First-principles data

Calculations on Ca<sub>2</sub>CrNbO<sub>6</sub> (I4/m) with r2SCAN+U yield a cell volume (20 atoms) of 230.8 Å³ and a volume per atom of 11.54 Å³. With DFT-PBEsol, we obtain for Ga<sub>5</sub>As<sub>3</sub>Sb<sub>2</sub> (I-4m2) a unit cell volume of 499.0 Å³ and a number of formula units Z of 2. Calculations on TiRh<sub>3</sub>Al<sub>2</sub> (P4/nmm) with r2SCAN-L yield a unit cell volume (12 atoms) of 167.0 Å³ and a volume per atom of 13.92 Å³. Calculations on In3Al2B3P8 (P222) with MS2 yield a unit cell volume (Z = 1) of 294.5 Å³ and a volume per atom of 18.41 Å³. With PET-OMAD-S+D3(BJ) (machine-learned potential), we obtain for B<sub>5</sub>PAs<sub>2</sub>Sb<sub>2</sub> (I-4m2) a unit cell volume of 287.0 Å³, a number of formula units Z of 2 and a volume per atom of 14.35 Å³. With DFT-PBEsol, we obtain for In4NPSbAs (I-4) a volume of the conventional unit cell (16 atoms) of 397.9 Å³ and a volume per atom of 24.87 Å³. With DFT-r2SCAN, we obtain for RbLi2Re3O12 (R-3, #148) a cell volume (hexagonal axes, 108 atoms) of 1836 Å³. With r2SCAN+rVV10, we obtain for KMn<sub>2</sub>VS<sub>4</sub> (P2) a unit cell volume of 205.6 Å³ and a number of formula units Z of 1. With SCAN, we obtain for Li2LaIn (Fm-3m) a unit cell volume of 356.3 Å³, a number of atoms in the cell of 16 and a volume per atom of 22.27 Å³. With r2SCAN+rVV10, we obtain for Rb5PdAuO2 (P4/mmm) a unit cell volume of 285.1 Å³ and a number of atoms in the cell of 9. Calculations on Cu2AsPO7 (Cm) with r2SCAN+U yield a volume of the unit cell of 253.9 Å³ and a number of atoms in the cell of 22. With EAM (force field), we obtain for MoFe4 (Fmmm) a cell volume of 249.8 Å³ and a number of atoms in the cell of 20. Calculations on NiSi<sub>9</sub> (P-3m1) with DFT-r2SCAN yield a volume of the unit cell of 353.6 Å³ and a number of atoms in the cell of 20. Calculations on Y<sub>6</sub>In<sub>2</sub>N (Fm-3m) with DFT-PBEsol yield a volume of the conventional unit cell (Z = 4) of 880.7 Å³. With r2SCAN+SOC, we obtain for V<sub>5</sub>Pd (Cmmm) a conventional cell volume of 161.2 Å³ and a number of atoms in the cell of 12. With PBE+D3(BJ), we obtain for In<sub>3</sub>GaSe<sub>3</sub>S (P3m1) a unit cell volume of 218.0 Å³ and a number of formula units Z of 1. With EAM (force field), we obtain for beta-nickel monoaluminide a cell volume V (2 atoms) of 26.65 Å³. With PET-MAD-S 1.6 (machine-learned potential), we obtain for ZrGe<sub>2</sub>SiO<sub>8</sub> (Cmm2) a volume of the unit cell (Z = 2) of 234.9 Å³ and a volume per atom of 9.788 Å³. With DFT-PBEsol, we obtain for eta-Ta<sub>2</sub>N<sub>3</sub> a unit cell volume (Z = 4) of 196.8 Å³. Calculations on YGe<sub>3</sub> (Cmcm) with MACE-MPA-0 (machine-learned potential) yield a cell volume V of 337.8 Å³ and a number of atoms in the cell of 16. Calculations on KHF2 (R-3m) with r2SCAN+D3(BJ) yield a unit-cell volume (hexagonal axes) of 201.1 Å³, a number of formula units Z of 3 and a volume per atom of 16.76 Å³. Calculations on Ta<sub>2</sub>V<sub>3</sub>Cr (R-3m) with DFT-PBEsol yield a unit-cell volume (hexagonal axes, Z = 3) of 257.8 Å³. Calculations on YAuSn2S4 (P2/m) with DFT-PBEsol yield a volume of the conventional unit cell (Z = 1) of 176.8 Å³ and a volume per atom of 22.10 Å³. With r2SCAN+U, we obtain for Cr<sub>8</sub>O<sub>21</sub> (P-1) a conventional cell volume of 406.0 Å³ and a number of atoms in the cell of 29.